LiTiNO (Pmmn) was studied in hybrid DFT (HSE06), where its computed minimum vertical band gap equals 2.233 eV.

Within MS-B86bl, Ti2FeRuCo2Al2 (P-4m2) is found to have a computed minimum vertical band gap of 0.322 eV.

Within HISS+SOC, ZnGa4As4S (11-20) (No. 160) (6.0 Å slab) is found to have a computed minimum vertical band gap of 1.356 eV.

Within DD-r2SCANH+SOC, ordered Mg0.25Cd0.25Hg0.5Se (No. 6) is found to have a computed minimum vertical band gap of 1.243 eV.

Within hybrid DFT (HSE06), ordered Cd0.5Zn0.5Se0.75Te0.25 (No. 5) (biaxially strained by -0.5% in the (001) plane) is found to have a computed minimum vertical band gap of 1.743 eV, a strain energy per atom of 0.426 meV/atom and a direction-averaged in-plane stress σ_ip (positive for tension) of -0.374 GPa.

Li5PO (P4/mmm) was studied in HSE12, where its computed minimum vertical band gap equals 2.431 eV and its hole effective mass (harmonic mean over directions) equals 0.369 mₑ.

CuGa2PSe2 (No. 119) (using the CuIn2PSe2 cell parameters) was studied in hybrid DFT (HSE06), where its computed minimum vertical band gap equals 0.560 eV.

ordered Cd0.25Hg0.5Mg0.25Te (No. 82) was studied in DD-RSH-CAM+SOC, where its computed minimum vertical band gap equals 1.055 eV.

InSeCl7 (No. 1) (pressurized to 2 GPa) was studied in PBEsol+D3(BJ), where its computed minimum vertical band gap equals 2.979 eV.

Within DFT-PBEsol, Sc2PbTiO6 (No. 146) ((0001) in-plane biaxial strain of +3.6%, no out-of-plane cell relaxation) is found to have a computed minimum vertical band gap of 2.656 eV.

CdPbSeTe (No. 156) (using the CdSnSeTe cell parameters) was studied in r2SCAN+D3(BJ) (remark: doubtful: the gap is so narrow that the bands may be crossed or inverted), where its computed minimum vertical band gap equals 0.102 eV.

CuAuAl2Se4 (No. 82) was studied in hybrid DFT (HSE06), where its computed minimum vertical band gap equals 1.773 eV.

Within WC, Rb3Cl2Br (No. 164) is found to have a computed minimum vertical band gap of 4.524 eV.

ordered Ca0.25Sr0.75S (No. 123) was studied in DFT-PBEsol, where its computed minimum vertical band gap equals 2.252 eV.

Within hybrid DFT (HSE06), Cs3F2Cl (No. 164) is found to have a computed minimum vertical band gap of 6.281 eV.

Within DFT (LDA), SnGe4Si7 (Cm) (-1% biaxial strain in the (010) plane) (remark: doubtful: the gap is so narrow that the bands may be crossed or inverted) is found to have a computed minimum vertical band gap of 0.151 eV.